Simulation summary

With r²SCAN+U, we obtain for CuCrO2 (C2/m) a splitting between the top valence band and the next same-spin band of 0.00 eV.
Calculations on the N_O defect in scheelite-type barium tungstate (I4₁/a) with HSE06 yield a (+3/+2) triple donor level above the valence band of 0.99 eV, a (+3/+2) triple donor level below the conduction band of 5.32 eV, a (0/-1) acceptor level above the valence band of 2.65 eV and a (0/-1) acceptor level below the conduction band of 3.67 eV.
Calculations on the 99Ru Mössbauer spectrum of Y4MgRu2Ag (R-3m) with r²SCAN yield an isomer shift at Ru nuclei with respect to a metallic Ru absorber of 0.00 mm/s, a quadrupole coupling eQV_zz at the Ru site of -0.01 mm/s, an EFG V_zz (Ru) of -0.128 ×10²¹ V/m² and an EFG asymmetry parameter η at the Ru site of 0.00.
With r²SCAN+rVV10, we obtain for CaAl₂Se₄ (Cccm) (at a temperature of 600 K) a κ_ph of 1.2 W/(m·K), a phonon thermal conductivity of the isotopically pure crystal of 1.2 W/(m·K), a phonon thermal conductivity for a grain size of 100 nm of 1.0 W/(m·K), a lattice thermal diffusivity α_L of 0.75 mm²/s, a constant-volume heat capacity of 1.62 MJ/(m³ K) and an anharmonic linewidth/frequency (heat-capacity-weighted, %) of 4.5.
With HSE06, we obtain for ZnAl₂GeN₄ (I-4) a calculated smallest direct band-gap energy E_g,dir of 4.12 eV, a calculated density of 4.75 g cm⁻³ and a formation energy with respect to competing phases of 26 meV/atom.
Calculations on TiFe₂P₂ (P-3m1) with r²SCAN yield an EFG V_zz (Ti) of 0.39 ×10²¹ V/m², an EFG asymmetry parameter η at the Ti site of 0.32, an absolute value of eQV_zz/h at the titanium nucleus of 2.33 MHz, a highest-frequency Ti NQR line of 0.494 MHz, an EFG V_zz (Fe) of -0.52 ×10²¹ V/m² and an EFG asymmetry parameter η at the Fe site of 0.61.
With r²SCAN, we obtain for SrYCuS₃ (P2₁/m) (at a temperature of 300 K) a grain-interior phonon thermal conductivity parallel to a at 100 nm grain size of 1.3 W/(m·K), a phonon thermal conductivity in the b direction inside one 100 nm grain of 2.5 W/(m·K) and a phonon thermal conductivity in the c direction inside one 100 nm grain of 1.3 W/(m·K).
Calculations on ZrTiAs (I4/mmm) with r²SCAN yield a zirconium 4d density of states at the Fermi energy per eV per zirconium atom of 0.40, a titanium 3d density of states at the Fermi energy per eV per titanium atom of 0.87, an arsenic 4s density of states at the Fermi energy per eV per arsenic atom of 0.004 and an arsenic 4p density of states at the Fermi energy per eV per arsenic atom of 0.043.